First-principles data

At the PET-OMat-S+D3(BJ) (machine-learned potential) level, Ga5P2As3 (space group Imm2) shows a unit cell volume of 435.5 Å³, a number of formula units Z of 2 and a volume per atom of 21.78 Å³.
At the r²SCAN level, BaTiO3 (space group Amm2) shows a unit cell volume (Z = 2) of 131.4 Å³.
At the r²SCAN level, tetragonal Y$_{4}$Cu$_{2}$LiAgC$_{2}$ (space group I4/mmm, No. 139) shows a unit cell volume (20 atoms) of 379.4 Å³.
At the r²SCAN level, NaLaSiO4 (space group Pnma) shows a unit cell volume (28 atoms) of 373.0 Å³.
According to r²SCAN+U+rVV10, α-MnMoO4 (space group C2/m) has a unit cell volume (Z = 8) of 681.1 Å³.
At the PBEsol level, tetragonal Sc$_{4}$AuCu$_{3}$ (space group P4/mmm, No. 123) shows a unit cell volume (Z = 1) of 137.4 Å³.
According to r²SCAN, tetragonal Zr$_{6}$GeSi (space group P-4, No. 81) has a unit cell volume of 668.8 Å³, a number of formula units Z of 4 and a volume per atom of 20.90 Å³.
According to PBEsol, RhCu (space group R-3m) has a unit cell volume (hexagonal axes) of 75.72 Å³ and a number of atoms in the cell of 6.
At the SevenNet-0 (machine-learned potential) level, tetragonal TiNiSi$_{4}$ (space group P4/mmm, No. 123) shows a unit cell volume (6 atoms) of 90.80 Å³ and a volume per atom of 15.13 Å³.
At the PBEsol level, trigonal Pb$_{2}$(BO$_{3}$)F (space group P3m1, No. 156) shows a unit cell volume of 118.0 Å³ and a number of formula units Z of 1.
According to r²SCAN, tetragonal LaAu$_{2}$Si$_{2}$ (space group I4/mmm, No. 139) has a unit cell volume of 195.9 Å³ and a number of formula units Z of 2.
At the PBE+U level, monoclinic Ce$_{3}$ZrO$_{8}$ (space group C2/c, No. 15) shows a unit cell volume (Z = 4) of 641.3 Å³ and a volume per atom of 13.36 Å³.
According to r²SCAN, tetragonal Th$_{2}$Cu (space group I4/mcm, No. 140) has a unit cell volume of 305.5 Å³, a number of formula units Z of 4 and a volume per atom of 25.46 Å³.
At the r²SCAN+D4 level, wurtzite AlSb (space group P6$_{3}$mc, No. 186) shows a unit cell volume (Z = 2) of 117.0 Å³ and a volume per atom of 29.24 Å³.
According to r²SCAN, orthorhombic ZrSnO$_{4}$ (space group Pmmm, No. 47) has a unit cell volume (12 atoms) of 150.1 Å³ and a volume per atom of 12.51 Å³.
At the PET-OMAD-S (machine-learned potential) level, orthorhombic YScAl$_{2}$N$_{4}$ (space group Pmm2, No. 25) shows a unit cell volume (Z = 1) of 85.10 Å³.
According to PET-OMAD-S (machine-learned potential), tetragonal ordered HfSn$_{0.5}$Si$_{0.5}$O$_{4}$ (space group I-4m2, No. 119) has a unit cell volume (24 atoms) of 284.2 Å³.
At the SevenNet-0 (machine-learned potential) level, KIrF6 (space group R-3m) shows a unit cell volume (hexagonal axes, 24 atoms) of 386.8 Å³ and a volume per atom of 16.11 Å³.
According to r²SCAN+U, rhombohedral Li$_{3}$Cr$_{4}$O$_{8}$ (space group R-3m, No. 166) has a unit cell volume (hexagonal axes) of 419.0 Å³ and a number of formula units Z of 3.
According to PBEsol, AlB2-type ZrB2 (space group P6/mmm) has a unit cell volume of 30.27 Å³ and a number of atoms in the cell of 3.
At the MACE-MPA-0+D3(BJ) (machine-learned potential) level, cubic Ag$_{2}$O shows a unit cell volume of 108.4 Å³ and a number of atoms in the cell of 6.
According to r²SCAN, hexagonal Cs$_{3}$AgO (space group P6$_{3}$/mmc, No. 194) has a unit cell volume (Z = 2) of 407.8 Å³ and a volume per atom of 40.78 Å³.
According to r²SCAN+U, ZnFeF5 (space group P-1) has a unit cell volume of 175.4 Å³, a number of formula units Z of 2 and a volume per atom of 12.53 Å³.
According to r²SCAN+rVV10, orthorhombic Sc$_{2}$S$_{3}$ (space group Immm, No. 71) has a unit cell volume of 212.6 Å³ and a number of formula units Z of 2.